Simulation summary

Compound; Space group; Functional; Volume [Å³/atom]
monoclinic GaO5Sc2Ti; Cm, #8; r2SCAN+U; 13.3
rhombohedral La2LiNbO6; R3, #146; GGA-PBEsol; 12.4